Computed values

crystal; space group; method; remark; result
Cl5 Cs3 Sr1; No. 8; GGA-PBEsol; -; "unit cell volume 638.5 Å³; number of atoms in the cell 18"
SrCaMn2Bi4; P4mm; PET-OMat-S (machine-learned potential); not the ground state; "unit cell volume 232.2 Å³; number of formula units Z 1"